First-principles data

## rhombohedral USrO₄
r2SCAN results
calculated band gap Eg: 2.30 eV

## Ni2Cu3Zn3 in P-62m
r2SCAN results
unscreened free-carrier plasma energy ħω_p: 6.10 eV
minimum principal-axis bare plasma energy ħω_p,min: 6.00 eV
lowest plasmon energy: 12.02 eV
plasmonic FOM (−Re ε/Im ε) at 633 nm: 0.38
total solar absorptance of an opaque surface: 33 %
T_lum (film thickness 10 nm): 27 %

## ThOTe in P4/nmm, temperature: 600, bands: hse06, doping: 20
Boltzmann transport with scattering in proportion to the density of states (r2SCAN's bands fitted to HSE06's, with spin-orbit coupling) results
Seebeck coefficient α with DOS-proportional scattering at an n-type carrier density of 10²⁰ cm⁻³ and 600 K: -75 μV K⁻¹
p-type Seebeck coefficient S (10²⁰ cm⁻³, 600 K, DOS-proportional scattering): 29 μV K⁻¹

## tetragonal LuSiO₃ in P4₁2₁2
HSE06 results
calculated direct band gap: 5.67 eV
calculated SOC-corrected band gap: 5.60 eV

## tetragonal La₂MgPd₄Ge₃ (lanthanum magnesium palladium germanide) in P-4m2
r2SCAN results
electric field gradient Vzz at La: -4.09 ×10²¹ V/m²
La-site field-gradient asymmetry parameter: 0.75
unsigned quadrupole coupling constant (QCC) of La: 20.4 MHz
max. NQR freq. (La): 4.10 MHz
electric field gradient Vzz at Mg: 1.07 ×10²¹ V/m²
Mg-site field-gradient asymmetry parameter: 0.00

## tetragonal Li₂CuSn₂ intermetallic in I4₁/amd
r2SCAN results
electric field gradient Vzz at Li: 0.05 ×10²¹ V/m²
Li-site field-gradient asymmetry parameter: 0.68
unsigned quadrupole coupling constant (QCC) of Li: 0.046 MHz
max. NQR freq. (Li): 0.025 MHz
electric field gradient Vzz at Cu: -0.33 ×10²¹ V/m²
Cu-site field-gradient asymmetry parameter: 0.00

## orthorhombic GeAs₂ in Pbam
r2SCAN+rVV10 results
rate of change of the band gap with pressure: -114 meV/GPa
calculated volumetric deformation potential of the energy gap: 2.51 eV
calculated logarithmic volume derivative of the minimum direct bandgap: 1.77 eV
bulk modulus under hydrostatic loading: 21.9 GPa

## orthorhombic NbN₂F₅ in Imm2
r2SCAN+rVV10 results
mean on-site force constant Φii of Nb: 735 N/m
mean on-site force constant Φii of N: 812 N/m
mean on-site force constant Φii of F: 171 N/m